First-principles data

crystal, symmetry, functional, remark, result
MgHg₄STe₄, "Imm2, no. 44", r²SCAN, -, unit cell volume 656.2 Å³; number of formula units Z 2; volume per atom 32.81 Å³
Ba₂CaZn, "Cmm2, no. 35", BEEF-vdW, -, unit cell volume (8 atoms) 345.4 Å³; volume per atom 43.18 Å³
LaNi₂P₄, "I4/mmm, no. 139", r²SCAN, -, unit cell volume 233.1 Å³; number of formula units Z 2
Mg5MnRh6, Cmmm, r²SCAN, -, unit cell volume 348.7 Å³; number of atoms in the cell 24
Lu₂AuO₂, "I4/mmm, no. 139", r²SCAN, -, unit cell volume 165.6 Å³; number of atoms in the cell 10
Ga2SbS4, P4/nnc, r²SCAN, -, unit cell volume 677.9 Å³; number of formula units Z 4
GeBi₂Te₄, "R3̄m, no. 166", vdW-DF-cx, -, "unit cell volume (hexagonal axes, 21 atoms) 682.6 Å³"
Sr₂UCoO₆, "Fm3̄m, no. 225", PBEsol, doubtful, unit cell volume (Z = 4) 537.4 Å³